DFT results

With LDA, we obtain for LaZrPd2Sb2 [No. 164] a unit cell volume (Z = 1) of 128.5 Å³.

With r2SCAN+rVV10, we obtain for IrNiSb [P4/nmm] a unit cell volume (Z = 2) of 91.74 Å³.

Calculations on tungstenite (tungsten disulphide) [No. 194] with LDA yield a unit cell volume (6 atoms) of 102.6 Å³.

With PET-OMat-S (machine-learned potential), we obtain for TiVSi4 [No. 38] a unit cell volume (Z = 2) of 164.8 Å³.